First-principles data

ordered Ga0.5Al0.5Sb (space group P-4m2, no. 115), +0.75% biaxial strain in the (001) plane | PET-OMat-S+D3(BJ) (machine-learned potential) | E_strain 0.773 meV/atom | mean in-plane stress (negative in compression) 0.564 GPa
cubic perovskite CsCaCl3 (space group Pm-3m), -1.5% biaxial strain in the (110) plane | PET-MAD-S 1.6+D3(BJ) (machine-learned potential) | E_strain 2.439 meV/atom | mean in-plane stress (negative in compression) -0.860 GPa
zinc-blende aluminium antimonide, +3% uniaxial strain along [110], other dimensions held | PBEsol | E_strain 7.458 meV/atom | σ_uniaxial (tensile > 0) 2.758 GPa
zinc-blende InP (space group F-43m), -1.5% biaxial strain in the (001) plane, other dimensions held | GFN1-xTB (tight binding) | E_strain 5.709 meV/atom | mean in-plane stress (negative in compression) -2.376 GPa
ordered KAgSe0.5Te0.5 (space group P4mm, no. 99), +2.4% uniaxial strain along [001] | PET-OMat-S+D3(BJ) (machine-learned potential) | E_strain 1.835 meV/atom | σ_uniaxial (tensile > 0) 0.888 GPa
hexagonal diamond Si (space group P63/mmc), +0.75% shear strain between [1-100] and [11-20] | GFN1-xTB (tight binding) | E_strain 0.187 meV/atom | shearing stress (τ) 0.366 GPa
magnesium monoxide (space group Fm-3m, no. 225), -1% biaxial strain in the (111) plane | PET-OMAD-S (machine-learned potential) | E_strain 2.453 meV/atom | mean in-plane stress (negative in compression) -4.212 GPa
NbO8Ti3 (space group Immm, no. 71), -1.5% biaxial strain in the (001) plane, other dimensions held | PBEsol | E_strain 10.24 meV/atom | mean in-plane stress (negative in compression) -10.20 GPa
anti-La2O3-type Mg3Sb2, -1.5% uniaxial strain along [11-20], other dimensions held | r2SCAN | E_strain 1.584 meV/atom | σ_uniaxial (tensile > 0) -1.298 GPa
Pt (space group Fm-3m), +2.4% shear strain between [110] and [001] | GFN1-xTB (tight binding) | E_strain -1.053 meV/atom | shearing stress (τ) -0.571 GPa
germanium-I, +0.75% biaxial strain in the (001) plane | Tersoff (force field) | E_strain 1.209 meV/atom | mean in-plane stress (negative in compression) 1.130 GPa
gallium monosulfide (space group R-3m, no. 166), +2.4% biaxial strain in the (0001) plane | SevenNet-0+D3(BJ) (machine-learned potential) | E_strain 8.967 meV/atom | mean in-plane stress (negative in compression) 2.585 GPa
AlIn2O6Sc (space group Cm, no. 8), -2% uniaxial strain along [100] | PBE | E_strain 1.289 meV/atom | σ_uniaxial (tensile > 0) -1.660 GPa
gamma-magnesium orthogermanate, +1.5% biaxial strain in the (001) plane | rigid-ion Morse (force field) | E_strain 3.573 meV/atom | mean in-plane stress (negative in compression) 3.586 GPa
cuprite (dicopper oxide), -0.5% biaxial strain in the (001) plane | PET-OMAD-S (machine-learned potential) | E_strain -0.008 meV/atom | mean in-plane stress (negative in compression) 0.011 GPa
GeHf2 (space group I4/mcm, no. 140), -2.4% biaxial strain in the (001) plane | BLYP | E_strain 19.12 meV/atom | mean in-plane stress (negative in compression) -6.159 GPa
LiInO2 (space group P4/nmm), +1.5% biaxial strain in the (001) plane | PBE+D3(BJ) | E_strain 2.208 meV/atom | mean in-plane stress (negative in compression) 2.312 GPa
ordered WS1.5Se0.5 (space group P3m1, no. 156), +0.5% biaxial strain in the (0001) plane | PET-OMAD-S+D3(BJ) (machine-learned potential) | E_strain 0.814 meV/atom | mean in-plane stress (negative in compression) 1.510 GPa
Al3NP2 (space group P3m1, no. 156), +1.6% biaxial strain in the (11-20) plane, other dimensions held | PBEsol | E_strain 6.383 meV/atom | mean in-plane stress (negative in compression) 3.746 GPa
AlBNAs (space group R3m), +1.6% biaxial strain in the (10-10) plane | PET-OMAD-S (machine-learned potential) | E_strain 6.450 meV/atom | mean in-plane stress (negative in compression) 5.107 GPa
Ge3Si2Sn (space group I-4m2, no. 119), -0.75% biaxial strain in the (001) plane | PET-OMat-S (machine-learned potential) | E_strain 0.894 meV/atom | mean in-plane stress (negative in compression) -0.790 GPa
wurtzite boron monophosphide, +2% biaxial strain in the (0001) plane | PET-OMAD-S (machine-learned potential) | E_strain 11.90 meV/atom | mean in-plane stress (negative in compression) 7.939 GPa
lithium zirconium nitride (space group P-3m1, no. 164), -1.6% biaxial strain in the (0001) plane | MACE-MPA-0 (machine-learned potential) | E_strain 6.264 meV/atom | mean in-plane stress (negative in compression) -6.119 GPa
AlBP2 (space group P-4m2, no. 115), +2% uniaxial strain along [100] | PBE+D3 | E_strain 3.734 meV/atom | σ_uniaxial (tensile > 0) 3.770 GPa